| Formula | Symmetry | Case | Method | Mean transverse strain [%] |
|---|---|---|---|---|
| trigonal Au2CdLaZn2 | P-3m1 | +2.25% uniaxial strain along [11-20] | r2SCAN | -0.783 |
| Pb4CdS3Se2 | I4/mmm | -1.2% uniaxial strain along [001] | HSE06 | 0.112 |
| rhombohedral CdInPSe | R3m | -1.5% uniaxial strain along [0001] | r2SCAN | 0.411 |
| hexagonal Co5NiRh4 | P-6m2 | +1% uniaxial strain along [11-20] | PBEsol | -0.282 |